Calculated properties

formula & space group & case & method & paramagnetic DMFT band gap [eV] & largest long-time local moment (z component, paramagnetic DMFT) [μ_B] & highest DMFT-calculated instantaneous local moment along the quantization axis [μ_B] \\
\hline
Ca2ZrCrC2N2 & P63/mmc & double counting: fixed, bands: r2scan, kelvin: 600 & r²SCAN+DMFT at 600 K with a fixed double counting, paramagnetic & 0.0 & 0.70 & 1.99 \\